Calculated properties

Q: What does r²SCAN give for SrHgBe2F8 (C2/m)?
A: The 5d-projected electron count per Hg site in the occupied bands is 9.9, the normalized first moment of the occupied Hg 5d projected density of states about the VBM is -3.23 eV, the 2p-projected electron count per F site in the occupied bands is 5.7 and the normalized first moment of the occupied F 2p projected density of states about the VBM is -2.18 eV.

Q: What does Boltzmann equation in r²SCAN give for Li₂BeSiS₄ (I-42m, tetragonal) (temperature: 300)?
A: The κ_l,avg (300 K, phonon BTE, r2SCAN) is 27.39 W m-1 K-1, the lowest directional κ_L at 300 K (r2SCAN) is 14.6 W m-1 K-1, the κ_L,max/κ_L,min at 300 K (r2SCAN, BTE) is 2.30, the ⟨Γ/ω⟩ (phonon BTE, r2SCAN, 300 K) is 0.77 % and the off-diagonal share of the lattice thermal conductivity at 300 K from r2SCAN Boltzmann transport is 0.61 %.

Task: estimate the r²SCAN+rVV10 result for a (0001)-oriented surface of Tm₆FeSb₂ (P-62m, hexagonal) (terminated by Tm₃Fe over Tm₃Sb₂).
Answer: work function 3.14 eV

Task: estimate the r²SCAN result for MgWTe3O12 (P2).
Answer: distance to the convex hull 123 meV/atom, cohesive energy (E_coh) 4.44 eV atom⁻¹, D_calc 5.63 g cm⁻³ and ΔH_f (incl. SOC) -1.444 eV atom⁻¹

Task: estimate the GW (G0W0@r²SCAN) result for tetragonal barium magnesium disilicate.
Answer: computed direct gap E_g^dir 7.61 eV, quasiparticle renormalization factor Z at the VBM 0.79, quasi-particle pole strength at the conduction band bottom 0.87, computed band gap with SOC 7.50 eV and computed spin-orbit-corrected direct band-gap energy 7.59 eV
As measured, Ba2MgSi2O7 (phase not stated) has a band gap of 7.44 eV (approximate, host of Eu-doped phosphor, photoluminescence excitation).

Task: estimate the r²SCAN result for MgAu₈In₂ (Immm, orthorhombic).
Answer: bulk modulus B_0 116 GPa

Task: estimate the r²SCAN result for ScHf₂Al₂ (P4/mbm, tetragonal).
Answer: real part of the dielectric function at 633 nm -0.14 and Im(ε) at 633 nm 12

Q: What does r²SCAN+rVV10 with HSE06 band edges give for Pnnm CuSe2(010) on Fm-3m Rb2PbCl6(110) (remark: this method failed a lab check: a barrier's change between two metals on one substrate)?
A: The Schottky barrier height for electrons is 0.254 eV and the Schottky barrier height for holes is 2.02 eV.